First-principles data

Within PBE+D3(BJ), MgP<sub>2</sub>TiSe<sub>6</sub> [C2, #5] (remark: not the ground state) is found to have a conventional cell volume of 450.4 Å³, a number of atoms in the cell of 20 and a volume per atom of 22.52 Å³.
Ga<sub>2</sub>AlInO<sub>6</sub> [Cm, #8] was studied in DFT-PBEsol, where its conventional cell volume equals 224.3 Å³ and its number of formula units Z equals 2.
Rb<sub>2</sub>BeO<sub>2</sub> [Ibam, #72] was studied in r²SCANh, where its conventional cell volume equals 337.6 Å³ and its number of atoms in the cell equals 20.
Within DFT-r2SCAN, Cu<sub>2</sub>ZnCdGa<sub>2</sub>S<sub>6</sub> [P1, #1] is found to have a conventional cell volume of 237.5 Å³ and a number of formula units Z of 1.
Within DFT (LDA), GeC [Imm2, #44] is found to have a conventional cell volume of 140.0 Å³ and a number of formula units Z of 6.
Mg2Si2As3P [C2] was studied in DFT-r2SCAN, where its conventional cell volume equals 363.5 Å³ and its number of atoms in the cell equals 16.
Within DFT-r2SCAN, Fe<sub>3</sub>Cr<sub>5</sub>S<sub>12</sub> [P-3, #147] is found to have a conventional cell volume (20 atoms) of 350.4 Å³.
Within HISS, Co<sub>5</sub>Al<sub>3</sub> [P3m1, #156] (remark: doubtful) is found to have a conventional cell volume (Z = 1) of 106.9 Å³ and a volume per atom of 13.36 Å³.
Dy<sub>2</sub>Pd<sub>2</sub>Ga [Immm, #71] was studied in DFT-r2SCAN, where its conventional cell volume equals 204.1 Å³ and its number of formula units Z equals 2.
ZrNbAlC [P63mc] was studied in DFT-r2SCAN, where its conventional cell volume (Z = 2) equals 126.6 Å³ and its volume per atom equals 15.82 Å³.
Within DFT-PBEsol, AuHg<sub>2</sub>GaSe<sub>3</sub>S [Cm, #8] is found to have a conventional cell volume of 407.0 Å³ and a number of atoms in the cell of 16.
Within HSE06+D3, BaSb2O4 [R-3m] is found to have a conventional cell volume (hexagonal axes, 21 atoms) of 412.1 Å³.